First-principles data

Within r²SCAN+D4, Ba4TeSe3 (R-3m) is found to have a static dielectric constant of 12.1.
Zn2GeSiN4 (I-42m) was studied in PBEsol, where its static dielectric constant equals 10.0.
PbZrO3 (P21/m) (at 8 GPa) was studied in PBEsol, where its static dielectric constant equals 25.9. In experiments on PbZrO3 (Pbam) at ambient pressure, the static permittivity is 110.
Within r²SCAN+U and HSE06, Co2 Mg1 O8 V2 (C2/m) is found to have a static dielectric constant of 9.4. In experiments on Co2 Mg1 O8 V2 (phase not stated), the static permittivity is 9.5 (ceramic, microwave frequency, sintered at 900 C).
molybdenum trioxide (Pc) was studied in r²SCAN and r²SCAN+rVV10, where its static dielectric constant equals 21.2. When MoO3 (Pnma) is measured, the static permittivity is 20 (300 K, average over directions).
SbInS3 (R3c) was studied in PBEsol, where its static dielectric constant equals 35.6.
SrW2O6 (C2/m) was studied in r²SCAN+U and HSE06, where its static dielectric constant equals 13.5.
Within r2SCAN, PtAsP (P213) is found to have a static dielectric constant of 23.0.
lithium iron phosphate (Pnma) was studied in B3LYP, where its static dielectric constant equals 9.7.
Li2PtH6 (Fm-3m) (+3.6% biaxial strain in the (001) plane) was studied in LDA, where its static dielectric constant equals 12.2.
Ba2InO3Br (P4/nmm) (-1% biaxial strain in the (001) plane) was studied in r2SCAN, where its static dielectric constant equals 17.5.
sodium pyrosulfate (P-1) was studied in r2SCAN, where its static dielectric constant equals 5.8.